Computed values

K2Ca6Si4O15 [P2/c, No. 13], interstitial O, in the growth that favours it most by r2SCAN with HSE06 band edges => formation energy (EF = Eg/2) 1.35 eV
trirutile ZnTa2O6, interstitial H atom, in the growth that favours it most by r2SCAN with HSE06 band edges => formation energy (EF = Eg/2) 0.17 eV
Li2MgSi [P-43m, No. 215], Tb replacing Li, site 4e at 0.23 0.23 0.23, in the growth that favours it most by r2SCAN with HSE06 band edges (remark: further charges may be stable) => formation energy (EF = Eg/2) 1.73 eV
Sr3CaHf4O12 [Pm, No. 6], Ca on the Sr site, site 1a at 0.48 0 0.51, in the growth that favours it most by r2SCAN with HSE06 band edges (remark: further charges may be stable) => formation energy (EF = Eg/2) 0.15 eV
YBiO3 [Pnma, No. 62], interstitial O, in the growth that favours it most by r2SCAN with HSE06 band edges (remark: further charges may be stable) => formation energy (EF = Eg/2) -0.23 eV
InGa2As3 [Cc], Sn on In's site, in the growth that favours it most by r2SCAN+rVV10 with HSE06 band edges => formation energy (EF = Eg/2) 0.04 eV
LiSbF6 [R-3, No. 148], S replacing F, in the growth that favours it most by r2SCAN with HSE06 band edges (remark: further charges may be stable) => formation energy (EF = Eg/2) 2.37 eV